Calculated properties

According to r²SCAN+rVV10, AgCu2NbSe4 (P-42m) has an electric field gradient V$_{zz}$ at Ag of -4.89 ×10²¹ V/m², an EFG asymmetry (Ag) of 0.00, an electric field gradient V$_{zz}$ at Cu of -1.46 ×10²¹ V/m², an EFG asymmetry (Cu) of 0.23, a magnitude of C$_Q$(Cu) of 7.74 MHz and a highest Cu NQR frequency of 3.90 MHz.
According to DFT-r2SCAN, Ag2SnTe3 (Cmc21) has a cell volume per atom of 33.7 Å³/atom.
At the r²SCAN+rVV10 and HSE06 level, K$_3$Pb$_2$Cl$_8$ (#2) shows a static dielectric constant κ of 7.9.
According to DFT-r2SCAN, Ba$_2$CuF$_6$ (#64) (T/K = 300) has a median free path of the heat carriers of 2.7 nm, a median v$_g$ (heat carriers) of 1.8 km/s and a median heat-carrier lifetime of 1.6 ps.
According to DFT-r2SCAN, ZnSiAs$_2$ (zinc silicon diarsenide) (#160) has a frequency of the lowest Γ-point optical mode (negative values denote imaginary frequencies) of 67.31 cm-1.
At the DFT-r2SCAN level, CaP (P-6m2) (remark: signs depend on the cell's orientation) shows an ionic part of the EO coefficient r$_{22}$ of 0.11 pm/V.
At the DFT-HSE06 level, CsRh$_5$S$_8$ (#12) shows a calculated band gap of 1.39 eV.
According to DFT-r2SCAN, LaRuSi$_3$ (#107) has a volumetric mass density of 5.94 g/cc, a ΔE vs. competing phases of 4 meV atom⁻¹, a cohesive energy of 5.58 eV per atom and an electronic DOS g(E$_F$) of 0.37 per eV per atom.
At the r²SCAN + spin-orbit coupling level, MgSiO3 (Pbcn) shows a r2SCAN band gap with spin-orbit coupling of 5.55 eV. Experimentally, MgSiO3 (enstatite, Pbca) has a band gap of 8.8 eV (300 K, normal-incidence specular reflectance).
At the DFT-r2SCAN level, Ca$_2$Ni$_4$GeP$_3$ (#115) shows a density of states at the Fermi energy of 0.53 per eV per atom.
According to DFT-r2SCAN, the (01-12) surface of Zr3NbC4 (R-3m) (ending in half a plane of Zr over 2 C) has a vertical relaxation of surface zirconium (negative towards the centre of the slab) of -0.12 Å.
At the DFT-HSE06 level, Bi$_2$AsTe$_2$SI$_3$ (#156) shows a calculated smallest direct band-gap energy E$_g$,dir of 1.27 eV.